{"formula": "Gd2PdCd", "sg": "Fm-3m", "xc": "PBE", "cell volume V [Å³]": 395.5, "number of formula units Z": 4, "volume per atom [Å³]": 24.72}
{"formula": "CaAgCl6", "sg": "R-3m", "xc": "LDA", "cell volume V (hexagonal axes) [Å³]": 615.9, "number of atoms in the cell": 24}
{"formula": "KRuMnAs2", "sg": "I-4m2", "xc": "PBEsol", "cell volume V (Z = 2) [Å³]": 204.1}
{"formula": "AgCd2InSe4", "sg": "Pmn21", "xc": "r2SCAN+rVV10", "cell volume V (16 atoms) [Å³]": 448.3}
{"formula": "delafossite AgAlO2", "sg": "R-3m", "xc": "PBEsol", "cell volume V (hexagonal axes) [Å³]": 131.4, "number of atoms in the cell": 12}
{"formula": "Hf2Si", "sg": "Pnma", "xc": "r2SCAN", "cell volume V (Z = 4) [Å³]": 222.1, "volume per atom [Å³]": 18.51}
{"formula": "CdAl2Se4", "sg": "Fd-3m", "xc": "r2SCAN+rVV10", "cell volume V (Z = 8) [Å³]": 1269}
{"formula": "CdP2", "sg": "P-3m1", "xc": "r2SCAN+D4", "cell volume V [Å³]": 54.54, "number of atoms in the cell": 3}
{"formula": "Mn3Si", "sg": "Fm-3m", "xc": "MS2", "cell volume V [Å³]": 173.4, "number of formula units Z": 4}
{"formula": "tiemannite (HgSe)", "xc": "revPBE+D3(BJ)", "cell volume V [Å³]": 233.2, "number of formula units Z": 4, "volume per atom [Å³]": 29.15}
{"formula": "Ca2F3Br", "sg": "R3m", "xc": "PBE", "cell volume V (hexagonal axes) [Å³]": 334.0, "number of atoms in the cell": 18}
{"formula": "Y2Mo3O12", "sg": "R-3c", "xc": "r2SCAN", "cell volume V (hexagonal axes, Z = 6) [Å³]": 2217}